Calculated properties

[r2SCAN meta-GGA] Ni3As (Cmcm, no. 63): unit cell volume = 189.4 Å³, number of atoms in the cell = 16
[DFT-LDA] ZrSi3S8 (P-3m1): unit cell volume = 218.5 Å³, number of formula units Z = 1
[DFT (PBEsol)] low-temperature monoclinic barium bismuthate (P2_1/c, no. 14): unit cell volume = 327.8 Å³, number of formula units Z = 4
[DFT (PBE)] ordered NbAs0.25P0.75 (Pmm2, no. 25): unit cell volume = 132.2 Å³, number of atoms in the cell = 8
[r²SCAN+D4] O2H4SeBr2 (P1, no. 1): unit cell volume (Z = 1) = 158.0 Å³, volume per atom = 17.55 Å³
[r2SCAN meta-GGA] lanthanum indate (R3c, no. 161): unit cell volume (hexagonal axes) = 428.7 Å³, number of atoms in the cell = 30
[MACE-MPA-0 (machine-learned potential)] AuCu5Sn2 (Amm2, no. 38): unit cell volume (16 atoms) = 247.4 Å³, volume per atom = 15.46 Å³
[r2SCAN meta-GGA] Ba2Cu3O5 (Cmmm, no. 65): unit cell volume (20 atoms) = 298.7 Å³
[CHGNet 0.3.0+D3(BJ) (machine-learned potential)] magnesium antimonate (C2/m, no. 12): unit cell volume = 225.4 Å³, number of formula units Z = 2, volume per atom = 12.52 Å³
[r²SCAN+rVV10] Ba2ScTaSe6 (P-3m1, no. 164): unit cell volume (Z = 1) = 273.4 Å³, volume per atom = 27.34 Å³
[r2SCAN meta-GGA] BaNi3Sb2 (C2/m, no. 12): unit cell volume = 505.0 Å³, number of atoms in the cell = 24
[r2SCAN meta-GGA] MgPdP (F-43m, no. 216): unit cell volume (Z = 4) = 202.4 Å³